Simulation summary

[r2SCAN+rVV10] Pd(111) on a rock salt-type MgO(001) substrate (remark: this method failed a lab check: a work of adhesion's change between two substrates): interfacial cleavage energy = 1.03 J m-2, work of adhesion (limited to the metal's work of cohesion) = 1.03 J m-2, Young's contact angle = 117 ° [measured: Pd on MgO: work of adhesion = 1.34 J/m² ((100) face, solid metal particles, ultrahigh vacuum, GISAXS particle shape)]
[r2SCAN+rVV10] Sb2Te3(0001) with a BaCu2O2(100) overlayer: work of separation (WoS) = 0.53 J m-2, shortest film–substrate distance = 2.52 Å, dipole potential step across the interface = -0.79 eV